| formula | space group | functional | result |
|---|---|---|---|
| CsZnGaBr$_{4}$ | P2$_{1}$/m, No. 11 | r2SCAN+rVV10 | magnitude of C$_{Q}$(Zn) 4.73 MHz; highest NQR transition frequency for Zn 1.33 MHz; electric field gradient V$_{zz}$ at Ga -1.92 ×10²¹ V/m²; EFG asymmetry parameter η at the Ga site 0.96; magnitude of C$_{Q}$(Ga) 7.95 MHz; highest NQR transition frequency for Ga 4.54 MHz |
| Ti$_{3}$TaIn$_{2}$ | P$\bar{3}$m1, No. 164 | r2SCAN | magnitude of C$_{Q}$(In) 38.6 MHz; highest NQR transition frequency for In 6.44 MHz |
| BaHgGa2Br8 | R-3 | r2SCAN+rVV10 | magnitude of C$_{Q}$(Ga) 21.7 MHz; highest NQR transition frequency for Ga 10.9 MHz |
| Th$_{2}$NbB$_{6}$C$_{3}$ | P6/mmm, No. 191 | r2SCAN | magnitude of C$_{Q}$(Nb) 47.2 MHz; highest NQR transition frequency for Nb 7.87 MHz; electric field gradient V$_{zz}$ at B 0.90 ×10²¹ V/m²; EFG asymmetry parameter η at the B site 0.34; magnitude of C$_{Q}$(B) 0.881 MHz; highest NQR transition frequency for B 0.449 MHz |
| LiMnPO$_{4}$ | Cmcm, No. 63 | r2SCAN+U | magnitude of C$_{Q}$(Mn) 24.1 MHz; highest NQR transition frequency for Mn 6.57 MHz; electric field gradient V$_{zz}$ at P -1.49 ×10²¹ V/m²; EFG asymmetry parameter η at the P site 0.83 |
| Mg30ZnNbO32 | P4/mmm | r2SCAN | magnitude of C$_{Q}$(Nb) 4.89 MHz; highest NQR transition frequency for Nb 0.814 MHz |
| Li$_{3}$Mg$_{2}$SbO$_{6}$ | C2/m, No. 12 | r2SCAN | magnitude of C$_{Q}$(Sb) 34.6 MHz; highest NQR transition frequency for Sb 9.85 MHz |
| LaBiCl$_{6}$ | C2/m, No. 12 | r2SCAN+rVV10 | magnitude of C$_{Q}$(Bi) 98.8 MHz; highest NQR transition frequency for Bi 15.8 MHz |
| BaPdAuSb2 | P21/m | r2SCAN+rVV10 | magnitude of C$_{Q}$(Pd) 36.0 MHz; highest NQR transition frequency for Pd 10.8 MHz |
| BaCuPuO$_{5}$ | C2/c, No. 15 | r2SCAN+U | magnitude of C$_{Q}$(Cu) 72.5 MHz; highest NQR transition frequency for Cu 36.3 MHz |
| ZrNbB$_{3}$ | Cmcm, No. 63 | r2SCAN | magnitude of C$_{Q}$(Nb) 43.7 MHz; highest NQR transition frequency for Nb 7.28 MHz |
| HfZrZn$_{2}$Ga$_{2}$ | P$\bar{3}$m1, No. 164 | r2SCAN | magnitude of C$_{Q}$(Zr) 43.5 MHz; highest NQR transition frequency for Zr 13.0 MHz; electric field gradient V$_{zz}$ at Zn 3.21 ×10²¹ V/m²; EFG asymmetry parameter η at the Zn site 0.00; magnitude of C$_{Q}$(Zn) 9.46 MHz; highest NQR transition frequency for Zn 2.84 MHz |
| Cs$_{2}$V$_{2}$O$_{6}$·H$_{2}$O | Pbcm, No. 57 | r2SCAN | magnitude of C$_{Q}$(H) 0.251 MHz; highest NQR transition frequency for H 0.195 MHz |
| NaV3Br8 | R-3m | r2SCAN+U+rVV10 | magnitude of C$_{Q}$(V) 1.86 MHz; highest NQR transition frequency for V 0.398 MHz |
| Li$_{2}$BaCd$_{2}$Ge$_{2}$ | R$\bar{3}$m, No. 166 | r2SCAN | magnitude of C$_{Q}$(Ge) 16.6 MHz; highest NQR transition frequency for Ge 2.77 MHz |
| RbSrMnCl$_{5}$ | C2/c, No. 15 | r2SCAN+U+rVV10 | magnitude of C$_{Q}$(Sr) 47.8 MHz; highest NQR transition frequency for Sr 7.96 MHz; electric field gradient V$_{zz}$ at Mn 1.86 ×10²¹ V/m²; EFG asymmetry parameter η at the Mn site 0.57; magnitude of C$_{Q}$(Mn) 14.9 MHz; highest NQR transition frequency for Mn 4.22 MHz |
| MgHfAgIn | P4mm | r2SCAN | magnitude of C$_{Q}$(In) 119 MHz; highest NQR transition frequency for In 19.8 MHz |
| CaCu$_{2}$Ga$_{3}$ | P6/mmm, No. 191 | r2SCAN | magnitude of C$_{Q}$(Cu) 1.75 MHz; highest NQR transition frequency for Cu 0.877 MHz; electric field gradient V$_{zz}$ at Ga -4.82 ×10²¹ V/m²; EFG asymmetry parameter η at the Ga site 0.15; magnitude of C$_{Q}$(Ga) 19.9 MHz; highest NQR transition frequency for Ga 10.0 MHz |
| BaSrO$_{2}$ | P4/mmm, No. 123 | r2SCAN | magnitude of C$_{Q}$(Sr) 1.26 MHz; highest NQR transition frequency for Sr 0.210 MHz |
| Sc$_{6}$Ge$_{2}$AsSe$_{3}$ | C2/m, No. 12 | r2SCAN | magnitude of C$_{Q}$(As) 3.43 MHz; highest NQR transition frequency for As 1.98 MHz |
| KCo$_{2}$Se$_{2}$ | I4/mmm, No. 139 | r2SCAN | magnitude of C$_{Q}$(Co) 90.9 MHz; highest NQR transition frequency for Co 19.1 MHz; electric field gradient V$_{zz}$ at Se -8.52 ×10²¹ V/m²; EFG asymmetry parameter η at the Se site 0.95 |
| Ba$_{2}$GaGeAs | Pmmn, No. 59 | r2SCAN+rVV10 | magnitude of C$_{Q}$(Ga) 47.6 MHz; highest NQR transition frequency for Ga 23.9 MHz; electric field gradient V$_{zz}$ at Ge 5.93 ×10²¹ V/m²; magnitude of C$_{Q}$(Ge) 28.1 MHz; highest NQR transition frequency for Ge 4.58 MHz |
| Ca$_{2}$Pt$_{2}$Ge | C2/c, No. 15 | r2SCAN | magnitude of C$_{Q}$(Ge) 16.0 MHz; highest NQR transition frequency for Ge 2.67 MHz |
| Pd9CuAl2 | P4/mmm | r2SCAN | magnitude of C$_{Q}$(Al) 0.578 MHz; highest NQR transition frequency for Al 0.174 MHz |
| CsYbS$_{2}$ | R$\bar{3}$m, No. 166 | r2SCAN+rVV10 | magnitude of C$_{Q}$(S) 2.90 MHz; highest NQR transition frequency for S 1.45 MHz |
| NbV$_{2}$B | Cmcm, No. 63 | r2SCAN | magnitude of C$_{Q}$(V) 3.36 MHz; highest NQR transition frequency for V 0.693 MHz; electric field gradient V$_{zz}$ at B 0.24 ×10²¹ V/m²; EFG asymmetry parameter η at the B site 0.76; magnitude of C$_{Q}$(B) 0.239 MHz; highest NQR transition frequency for B 0.131 MHz |
| Ba$_{2}$Mg$_{2}$B$_{2}$TeO$_{10}$ | Cmce, No. 64 | r2SCAN | magnitude of C$_{Q}$(Mg) 3.99 MHz; highest NQR transition frequency for Mg 1.11 MHz; electric field gradient V$_{zz}$ at B 2.75 ×10²¹ V/m²; EFG asymmetry parameter η at the B site 0.40; magnitude of C$_{Q}$(B) 2.70 MHz; highest NQR transition frequency for B 1.39 MHz |
| CmOBr | P4/nmm | r2SCAN+rVV10 | magnitude of C$_{Q}$(Br) 38.8 MHz; highest NQR transition frequency for Br 19.4 MHz |
| Mg$_{2}$NbN$_{3}$ | C2/c, No. 15 | r2SCAN | magnitude of C$_{Q}$(Nb) 7.69 MHz; highest NQR transition frequency for Nb 1.24 MHz |
| K$_{4}$ThMo$_{4}$O$_{16}$ | I4$_{1}$/a, No. 88 | r2SCAN | magnitude of C$_{Q}$(Th) 1988 MHz; highest NQR transition frequency for Th 596 MHz; electric field gradient V$_{zz}$ at Mo -4.41 ×10²¹ V/m²; EFG asymmetry parameter η at the Mo site 0.89; magnitude of C$_{Q}$(Mo) 2.35 MHz; highest NQR transition frequency for Mo 0.633 MHz |
| CoTiWO6 | P-31c | r2SCAN+U | magnitude of C$_{Q}$(Ti) 7.81 MHz; highest NQR transition frequency for Ti 1.67 MHz; electric field gradient V$_{zz}$ at W 11.6 ×10²¹ V/m²; EFG asymmetry parameter η at the W site 0.00; electric field gradient V$_{zz}$ at O 2.99 ×10²¹ V/m²; EFG asymmetry parameter η at the O site 0.63 |
| KGdP$_{4}$O$_{12}$ | P2$_{1}$, No. 4 | r2SCAN | magnitude of C$_{Q}$(Gd) 145 MHz; highest NQR transition frequency for Gd 78.6 MHz |